Simulation summary

At the r²SCAN level, Gd5Pd2Bi in No. 140 shows a volumetric mass density of 9.25 g/cm3, a decomposition energy (negative if stable) of 27 meV per atom, an atomisation energy per atom of 4.53 eV per atom and a density of states at the Fermi level of 0.96 per eV per atom.

At the r²SCAN+rVV10 level, Cs3Sc2Cl9 in No. 167 shows a volumetric mass density of 3.28 g/cm3, a decomposition energy (negative if stable) of -47 meV per atom and an atomisation energy per atom of 4.16 eV per atom.

At the r²SCAN level, IrOs2O6 in No. 14 shows a volumetric mass density of 11.58 g/cm3, a decomposition energy (negative if stable) of 47 meV per atom, an atomisation energy per atom of 5.48 eV per atom and a density of states at the Fermi level of 0.49 per eV per atom.

In the lab, BaTiO3 (P4mm) shows a density of 6.017 g/cm³. According to r²SCAN+rVV10, BaTiO3 in No. 20 has a volumetric mass density of 5.73 g/cm3, a decomposition energy (negative if stable) of 38 meV per atom and an atomisation energy per atom of 6.59 eV per atom.

According to r²SCAN, SrLa5Cd2 in No. 123 has a volumetric mass density of 6.06 g/cm3 and an atomisation energy per atom of 3.13 eV per atom.

According to r²SCAN, Li3Zr4As5 in No. 164 has a volumetric mass density of 5.87 g/cm3, a decomposition energy (negative if stable) of 69 meV per atom, an atomisation energy per atom of 4.58 eV per atom and a density of states at the Fermi level of 0.28 per eV per atom.

At the r²SCAN level, Fe4Mo7N12 in P1 shows a volumetric mass density of 7.62 g/cm3, an atomisation energy per atom of 5.48 eV per atom and a density of states at the Fermi level of 0.075 per eV per atom.

According to r²SCAN+rVV10, MnPtRh2Se6 in No. 148 has a volumetric mass density of 7.67 g/cm3, a decomposition energy (negative if stable) of 34 meV per atom and an atomisation energy per atom of 4.29 eV per atom.

According to r²SCAN+rVV10, Nb2NS in No. 194 has a volumetric mass density of 7.05 g/cm3, an atomisation energy per atom of 6.44 eV per atom and a density of states at the Fermi level of 0.60 per eV per atom.

According to GGA-PBE, tetragonal Heusler Pt2MnGa has a volumetric mass density of 14.37 g/cm3, a decomposition energy (negative if stable) of 28 meV per atom, an atomisation energy per atom of 4.92 eV per atom and a density of states at the Fermi level of 0.26 per eV per atom.

At the r²SCAN level, SrCa2PbO in No. 51 shows a volumetric mass density of 5.34 g/cm3, a decomposition energy (negative if stable) of 27 meV per atom, an atomisation energy per atom of 4.04 eV per atom and a density of states at the Fermi level of 0.00 per eV per atom.

According to r²SCAN, LiEuYF6 in No. 149 has a volumetric mass density of 4.36 g/cm3, a decomposition energy (negative if stable) of 116 meV per atom and an atomisation energy per atom of 5.41 eV per atom.

At the r²SCAN+rVV10 level, ordered Cs0.4K0.6ZnAs in No. 187 shows a volumetric mass density of 4.38 g/cm3, a decomposition energy (negative if stable) of 2 meV per atom and an atomisation energy per atom of 2.45 eV per atom.

At the r²SCAN level, K2GeO2S in No. 12 shows a volumetric mass density of 2.76 g/cm3, a decomposition energy (negative if stable) of 34 meV per atom and an atomisation energy per atom of 3.99 eV per atom.

In the lab, PbO2 (P42/mnm) shows a density of 9.4 g/cm³ (298 K) and a cohesive energy of 970.7 kJ/mol (standard enthalpy of atomisation at 298 K). According to r²SCAN, PbO2 in No. 164 (spin-restricted) has a volumetric mass density of 8.73 g/cm3 and an atomisation energy per atom of 3.65 eV per atom.

At the r²SCAN level, TiFeP in Pnma shows a volumetric mass density of 6.12 g/cm3 and an atomisation energy per atom of 5.22 eV per atom.